- Yb5Co4Ge10 (P4/mbm, #127): DFT-r2SCAN calculated band gap 0.00 eV
- Sr6ScGa(BO3)6 (R-3, #148): DFT-r2SCAN ΔHf -3.04 eV atom⁻¹
- CaCoNi2Ga4 (R-3m, #166), (11-20)-oriented surface, 6.0 Å film: DFT-r2SCAN E_vac − EF 4.23 eV
- Mg2OS (Pmmn): DFT-HSE06 calculated band gap 4.36 eV
- MnCo4Al3 (Pmmm, #47): r²SCAN+DMFT at 600 K with a fixed double counting magnetic-ion contribution to the states at the poorer edge of the DMFT gap (0 if there is no gap or a wide band sets it) 0.00 %
- TiAlB4 (P6/mmm, #191), 1 + 1 superlattice: DFT (LDA) ΔHf -0.54 eV atom⁻¹
- Ba2CoZn4 (I4/mmm): DFT-r2SCAN magnetization M 0.00 μ_B/atom
- KCuAl2Cl8 (R-3, #148): DFT-HSE06 calculated direct gap Eg^dir 4.52 eV, calculated band gap in the presence of spin-orbit coupling 4.43 eV
- KLa2TaO6 (C2/m), at 300 K: DFT-r2SCAN frequency at 50% cumulative lattice thermal conductivity 50 cm-1, frequency at 90% cumulative lattice thermal conductivity 145 cm-1
- LiNiH3 (Pm-3m): DFT-r2SCAN room-temperature resistivity 3.6 μΩ cm
- CaHfSi2O7 (C2, #5), at 600 K: DFT-r2SCAN wavenumber below which modes carry 50% of the heat in a polycrystal with 100 nm grains 111 cm-1, wavenumber below which modes carry 90% of the heat in a polycrystal with 100 nm grains 508 cm-1
- full-Heusler Co2CrAl: DFT-r2SCAN d ln M/d ln V 0.43, hydrostatic bulk modulus 215 GPa
- Nb2WCo9 (P4/mmm, #123): DFT-r2SCAN g(EF) 0.45 per eV per atom
- Rb6HgO2 (P-31m, #162): r²SCAN+rVV10 Im ε_inter at ħω = 0.5 eV 25, Im ε_inter at ħω = 0.75 eV 8.6, Im ε_inter at ħω = 1 eV 2.3, Im ε_inter at ħω = 1.25 eV 1.1, Im ε_inter at ħω = 1.5 eV 2.4, Im ε_inter at ħω = 2 eV 2.1
- Ca6PtP2 (P-62m, #189): r²SCAN+rVV10 d ln M/d ln V 0.92, hydrostatic bulk modulus 50.1 GPa
- MgSc6Ir5 (Immm, #71), (001)-oriented surface, 6.9 Å film: DFT-HSE06 calculated band gap 0.00 eV